Simulation summary

Formula  Symmetry  Case  Theory  Remark  Result
RbLaW2O8  C2/m  Rb on La's site  r2SCAN with HSE06 band edges  further charges may be stable  zero-phonon line for electron capture in charge state -1 4.06 eV; lattice reorganization energy λ (e⁻ capture, initial q = -1) 1.41 eV; avg. phonon energy (e⁻ capture at q = -1) 52 meV; Huang–Rhys factor (lower bound) for electron capture in the -1 charge state 27.0; classical barrier for nonradiative electron capture in the -1 charge state 1.25 eV; emission peak energy for radiative electron capture in charge state -1 2.65 eV
Ba<sub>2</sub>CN<sub>2</sub>BrI  Cm, No. 8  -  r²SCAN  doubtful  orientationally averaged effective hole mass (harmonic average) 1.716 m_0
Na5Hf2F13  C2/m  F vacancy, site 8j at 0.13 0.27 0.93, in the growth that favours it most  r2SCAN with HSE06 band edges  further charges may be stable  formation energy at the VBM for charge state +1 -6.08 eV; formation energy at the VBM for charge state 0 1.27 eV; formation energy at the VBM for charge state -1 9.66 eV
Sc<sub>4</sub>GeAsSe<sub>2</sub>  P2/m, No. 10  -  r²SCAN  -  stiffness coefficient c<sub>46</sub> 14.8 GPa
RbOsCl<sub>2</sub>F<sub>6</sub>  Pmmn, No. 59  -  r2SCAN+rVV10  -  conduction-band mass along the layers 3.6 m_0; electron density-of-states effective mass 6.3 m_0; effective conduction band density of states (300 K) 3.9e+20 cm^-3; CB1–CB2 separation within the CBM spin channel 0.05 eV; m<sub>h</sub>* 24 m_0; in-plane hole mass 19 m_0
CaAg<sub>2</sub>Se<sub>2</sub>  P-3m1, No. 164  -  MACE-MPA-0 (machine-learned potential)  -  V/N 23.7 Å³ per atom
ScIr<sub>4</sub>CuGa<sub>2</sub>  P4/mmm, No. 123  -  r²SCAN  -  gallium 4s occupation number per atom 1.1; occupied Ga 4s band center relative to the Fermi level -7.70 eV; gallium 4p occupation number per atom 2.4; occupied Ga 4p band center relative to the Fermi level -4.29 eV
ZrH<sub>2</sub>(112) [I4/mmm]/ZrSiS(001) [P4/nmm] interface  -  -  r2SCAN+rVV10  -  work of separation 1.38 J/m2; minimum interfacial distance 2.51 Å; work function difference (ZrH<sub>2</sub> minus ZrSiS) -1.60 eV